Calculated properties

At the DFT-r2SCAN level, F8InTi2 in #71 shows a Curie-Weiss temperature θ_CW of 172 K.
At the r2SCAN+U level, F6LiNiTl in #102 shows a Curie-Weiss temperature θ_CW of -2.4 K.
At the DFT-r2SCAN level, Mg2O6SbV in #146 shows a Curie-Weiss temperature θ_CW of -21 K.
According to r2SCAN+U, EuGe2Ni in #63 has a Curie-Weiss temperature θ_CW of -46 K.
At the r2SCAN+U level, Ba2MnNbO6 in #139 (remark: Some of its fitted couplings may be false, so none of these values can be relied on) shows a Curie-Weiss temperature θ_CW of -49 K.
According to r2SCAN+U, O9P3Ti in #9 has a Curie-Weiss temperature θ_CW of 0.24 K.
According to DFT-r2SCAN, F5GdPb in #15 has a Curie-Weiss temperature θ_CW of -0.63 K.
At the DFT-r2SCAN level, Sr2InIrO6 in P21/c shows a Curie-Weiss temperature θ_CW of -37 K.
At the r2SCAN+rVV10 level, BrGdH2O2 in #11 shows a Curie-Weiss temperature θ_CW of -2.2 K.
According to DFT-r2SCAN, FeO3Sc in #194 has a Curie-Weiss temperature θ_CW of -1310 K.
According to r2SCAN+U, Cr3O8Tl in #12 has a Curie-Weiss temperature θ_CW of -9.2 K.
At the DFT-r2SCAN level, YFe2Si2B in P4/mmm shows a Curie-Weiss temperature θ_CW of 821 K.
According to r2SCAN+rVV10, Cl2NiO8 in #148 has a Curie-Weiss temperature θ_CW of 5.9 K.
At the DFT-r2SCAN level, NaMnBi in P4/nmm shows a Curie-Weiss temperature θ_CW of -1600 K and a smallest spin wave velocity of 8.9 km/s.
According to DFT-r2SCAN, RaMn2Sb2 in I4/mmm has a Curie-Weiss temperature θ_CW of -1730 K and a maximum spin wave speed c_max of 30 km/s.
According to DFT-r2SCAN, Ba2GdO6Pa in #225 has a Curie-Weiss temperature θ_CW of -1.5 K.